Calculated properties

1. LuNNiSi in P4/nmm, #129: PET-OMAD-S (machine-learned potential) min. optical phonon freq. at Γ (imag. as negative) 79.62 1/cm, mean linear expansion coefficient α at 300 K 12.67 ×10⁻⁶ K⁻¹, Grüneisen γ(300 K) 2.022, Cp (300 K) 85.48 J/(mol K), entropy at 298.15 K 101.92 J/(mol K)
2. 1T-S₂V, -1% isotropic strain within the (101̄0) plane: PBEsol+DMFT Sommerfeld coefficient 7.227 mJ/(mol K²)
3. AuRhSb₄ in P2₁/c, #14: r2SCAN meta-GGA E_hull 27 meV/atom, cohesive energy 3.46 eV/atom, total DOS at the Fermi energy 0.20 per eV per atom, bare Sommerfeld coefficient 2.88 mJ/(mol K²), crystal density 9.29 g cm⁻³, formation energy per atom including spin-orbit coupling -0.292 eV/atom
4. Ca₂InPd₂ in C2/c, #15: r2SCAN meta-GGA S_vib at 50 K 26.5 J/(mol K), S_vib at 100 K 77.5 J/(mol K), S_vib at 200 K 151.5 J/(mol K), S_vib at 298 K 199.0 J/(mol K), S_vib at 600 K 284.5 J/(mol K), S_vib at 1000 K 348.0 J/(mol K)